Computed values

At the r2SCAN meta-GGA level, Sn2LaSr (space group Pmc21, #26) shows a ΔE_hull of 43 meV atom⁻¹, an E_coh per atom of 3.88 eV atom⁻¹, a density of states at the Fermi energy of 0.62 per eV per atom, a band value of the electronic specific heat coefficient of 5.84 mJ/(mol K²), a volumetric mass density of 5.80 g cm⁻³ and a formation energy with SOC of -0.817 eV atom⁻¹.

According to PBEsol+DMFT, a VNbTa2N4(11-20) slab (space group P-6m2, #187) (5.8 Å film) has an electronic specific heat coefficient Cel/T of 19.744 mJ/(mol K²).

At the r2SCAN meta-GGA level, Cu3Zr3O (space group Fd-3m, #227) shows a ΔE_hull of 52 meV atom⁻¹, an E_coh per atom of 5.43 eV atom⁻¹, a density of states at the Fermi energy of 0.74 per eV per atom, a band value of the electronic specific heat coefficient of 12.32 mJ/(mol K²) and a volumetric mass density of 7.71 g cm⁻³.

At the r2SCAN meta-GGA level, Ni4SrSb2 (space group R-3m, #166) shows a ΔE_hull of 34 meV atom⁻¹, an E_coh per atom of 4.02 eV atom⁻¹, a density of states at the Fermi energy of 0.51 per eV per atom, a band value of the electronic specific heat coefficient of 8.47 mJ/(mol K²), a volumetric mass density of 7.48 g cm⁻³ and a formation energy with SOC of -0.373 eV atom⁻¹.

According to r2SCAN meta-GGA, Zn4Au2Y (space group Cmmm, #65) has a ΔE_hull of 48 meV atom⁻¹, an E_coh per atom of 2.83 eV atom⁻¹, a density of states at the Fermi energy of 0.36 per eV per atom, a band value of the electronic specific heat coefficient of 5.95 mJ/(mol K²), a volumetric mass density of 9.93 g cm⁻³ and a formation energy with SOC of -0.440 eV atom⁻¹.

According to r2SCAN+rVV10, Pb2LiSbSe4 (space group Imma, #74) has a ΔE_hull of 30 meV atom⁻¹, an E_coh per atom of 3.34 eV atom⁻¹, a density of states at the Fermi energy of 0.002 per eV per atom, a band value of the electronic specific heat coefficient of 0.032 mJ/(mol K²), a volumetric mass density of 6.93 g cm⁻³ and a formation energy with SOC of -0.613 eV atom⁻¹.

According to PBEsol+DMFT, CuNiLaNaAs2 (space group P-6m2, #187) has an electronic specific heat coefficient Cel/T of 5.412 mJ/(mol K²).

According to DFT (PBEsol), V3Mo (space group Fm-3m) has a min. optical phonon freq. at Γ (imag. as negative) of 232.9 cm^-1, a mean linear expansion coefficient α at 300 K of 7.173 10⁻⁶/K, a mean Gruneisen parameter ⟨γ⟩ (300 K) of 1.604, a heat capacity at constant pressure (300 K) of 96.08 J/(mol K) and an entropy S at T = 298.15 K of 111.32 J/(mol K).

According to PBEsol+DMFT, NbTaTi2C3 (space group Cm, #8) has an electronic specific heat coefficient Cel/T of 5.348 mJ/(mol K²).

According to r2SCAN+DMFT at 600 K with a fixed double counting, trigonal Ti2C (space group R-3m, #166) (double counting: fixed, bands: r2scan, kelvin: 600) has a magnetic-ion character at the poorer band edge in DMFT, set to 0 if gapless or if a wide band determines the gap of 0.00 % and an electronic heat capacity coefficient by DMFT of 5.79 mJ/(mol K²).

According to r2SCAN meta-GGA, SnPb2SiO8 (space group Cmmm) has a min. optical phonon freq. at Γ (imag. as negative) of 62.39 cm^-1, a mean linear expansion coefficient α at 300 K of 4.239 10⁻⁶/K, a mean Gruneisen parameter ⟨γ⟩ (300 K) of 0.902, a heat capacity at constant pressure (300 K) of 224.6 J/(mol K) and an entropy S at T = 298.15 K of 226.0 J/(mol K).

At the r2SCAN meta-GGA level, Np3InNa4N8 (space group C2/m, #12) shows an E_coh per atom of 4.49 eV atom⁻¹, a density of states at the Fermi energy of 0.06 per eV per atom, a band value of the electronic specific heat coefficient of 2.1 mJ/(mol K²), a volumetric mass density of 7.50 g cm⁻³ and a formation energy with SOC of -0.894 eV atom⁻¹.

According to r2SCAN meta-GGA, Mg4Rh3Ag (space group I4/mmm) has a ΔE_hull of 0.0 meV atom⁻¹, an E_coh per atom of 3.70 eV atom⁻¹, a density of states at the Fermi energy of 0.29 per eV per atom, a band value of the electronic specific heat coefficient of 5.44 mJ/(mol K²) and a volumetric mass density of 6.95 g cm⁻³.

At the r2SCAN meta-GGA level, Ba2CaB2S6 (space group C2/m) shows a heat capacity at 50 K and constant volume of 80 J/(mol K), a heat capacity at 100 K and constant volume of 147 J/(mol K), a heat capacity at 200 K and constant volume of 205 J/(mol K), a heat capacity at 298 K and constant volume of 230 J/(mol K), a heat capacity at 600 K and constant volume of 260 J/(mol K) and a heat capacity at 1000 K and constant volume of 268 J/(mol K).

According to r2SCAN meta-GGA, amorphous Ca70Zr20La10 (remark: a learned potential made the glass; the alloy has partly unmixed; some cells are partly ordered) has a DOS at EF of 1.2 per eV per atom and a Sommerfeld constant from the bare density of states of 3.5 ×10⁻⁴ k_B/K per atom.

According to PBEsol+DMFT, CuSrS2 (space group Cmcm, #63) has an electronic specific heat coefficient Cel/T of 1.268 mJ/(mol K²).